Simulation summary

At the r2SCAN+rVV10 level, orthorhombic Sr₄GaSb in Pnma shows a cell volume V of 869.0 Å³ and a number of atoms in the cell of 24. At the r2SCAN-L level, triclinic CsGeTeS₂ in P1 shows a cell volume V of 353.2 Å³ and a number of formula units Z of 2.